yttrium vanadium germanide (YVGe3) (P63/mmc, No. 194) was studied in r2SCAN, where its unit cell volume equals 185.1 Å³ and its number of atoms in the cell equals 10.
zirconium molybdenum nitride (Zr5MoN6) (P-3m1, No. 164) was studied in LDA, where its unit cell volume equals 135.7 Å³ and its number of atoms in the cell equals 12.
cobalt nickel silicide (CoNi2Si6) (I4/mmm, No. 139) was studied in PBE, where its cell volume equals 235.8 Å³ and its number of atoms in the cell equals 18.
CuAsTe (Pnma, No. 62) was studied in r2SCAN+rVV10, where its volume of the conventional unit cell (Z = 4) equals 291.8 Å³.
Within r2SCAN, titanium molybdenum ruthenium arsenide (TiMoRu2As2) (P21/m, No. 11) is found to have a unit-cell volume (12 atoms) of 178.0 Å³ and a volume per atom of 14.83 Å³.
the Ca-Au-Zn compound Ca2AuZn2 (Immm, No. 71) was studied in N12, where its unit cell volume (10 atoms) equals 222.5 Å³.
Within r2SCAN, CaTi5Ag (P21/m) is found to have a volume of the unit cell of 569.8 Å³ and a number of atoms in the cell of 28.
yttrium hafnate (P1, No. 1) was studied in r2SCAN, where its unit-cell volume equals 280.5 Å³ and its number of formula units Z equals 2.
potassium lithium manganese arsenide (K2LiMnAs2) (Ibam, No. 72) was studied in r2SCAN+rVV10, where its unit-cell volume (24 atoms) equals 592.6 Å³.
Within r2SCAN, tantalum zirconium carbide (Ta4Zr2C3) (P3m1, No. 156) is found to have a unit cell volume (9 atoms) of 132.9 Å³.
MnWCr10 (P-1) was studied in PET-OMat-S (machine-learned potential), where its volume of the unit cell equals 143.6 Å³ and its number of formula units Z equals 1.
AuSbAsI (R3m) was studied in PBEsol, where its volume of the conventional unit cell (hexagonal axes) equals 314.6 Å³ and its number of formula units Z equals 3.